formula & space group & theory & remark & result \\
\hline
amorphous Ge41As20Sb8Te31 & - & r2SCAN+rVV10 & a learned potential made the glass & harmonic heat capacity (500 K) 0.261 J/(g K); harmonic heat capacity (600 K) 0.262 J/(g K) \\
V2Cu & P2_1/m & r²SCAN & - & resistivity times mean free path along worst axis 26.9 ×10⁻¹⁶ Ω m² \\
Y3Ir2In4 & P-6 & r²SCAN & - & states at the Fermi level per eV per atom of its element (Y 4d) 0.64; states at the Fermi level per eV per atom of its element (Ir 5d) 0.41; states at the Fermi level per eV per atom of its element (In 5s) 0.034; states at the Fermi level per eV per atom of its element (In 5p) 0.46 \\
YPdAs & P-62m & r²SCAN & - & reflectance (450 nm) 43 %; reflectance (550 nm) 42 %; reflectance (633 nm) 45 %; reflectance (650 nm) 46 % \\
KGaMo2O8 & C2/c & r²SCAN & - & mean electron effective mass 3.50 electron masses \\
RbAg2F4 & C2/c & r²SCAN & - & electron density of states mass 9.5 m_e; effective density of conduction states at 300 K 7.4e+20 per cm³; distance to the next conduction band of its spin 0.00 eV; hole mass 18 m_e; hole density of states mass 17 m_e; effective density of valence states at 300 K 1.8e+21 per cm³ \\
Nb4CoP & P4/mcc & optB88-vdW & - & density of states within about 0.4 eV of the Fermi level 0.917 states/eV per atom \\
SrSc2O2 & P4/mmm & r²SCAN & - & formation energy -2.40 eV per atom \\